Q: What does DFT-r2SCAN give for BaInO₃ (Pm3̄m, cubic)?
A: The site moments (In) is 0.03 μB and the site moments (O) is 0.33 μB.

Q: What does DFT-PBEsol give for Cr₂AgS₄ (Fd3̄m, cubic) (spin-parallel state)?
A: The lattice constant a is 9.973 Å, the density is 4.554 g/cm³ and the mean distance to the nearest neighbour is 2.367 Å.

Task: estimate the DFT-r2SCAN result for Pd₂As (Cmc2₁, orthorhombic).
Answer: permittivity at 633 nm (ε1) -4.6 and permittivity at 633 nm (ε2) 20

Q: What does r2SCAN and r2SCAN+rVV10 give for SrCaMgAs₂ (Cmc2₁, orthorhombic)?
A: The highest polar longitudinal frequency is 322 cm-1.

Q: What does HSE06+D3 give for Au₂(SeO₃)₂(SeO₄) (Cmc2₁, orthorhombic)?
A: The formation energy is -0.4 eV/atom.

Q: What does DFT-r2SCAN give for wulfenite (lead molybdate) (at a temperature of 300 K)?
A: The lattice thermal conductivity within one 100 nm grain (a) is 1.3 W/(m K), the lattice thermal conductivity within one 100 nm grain (b) is 1.3 W/(m K) and the lattice thermal conductivity within one 100 nm grain (c) is 1.1 W/(m K).

Task: estimate the DFT-r2SCAN result for MgSc₂O₄ (Fd3̄m, cubic).
Answer: energy above hull 45 meV/atom, cohesive energy 6.58 eV/atom and density 3.54 g/cm³

Task: estimate the r2SCAN+rVV10 result for a cubic KCl(100)/cubic ZnSe₂(100) junction.
Answer: work of separation 0.258 J/m², shortest distance across 3.28 Å and interface dipole -0.547 eV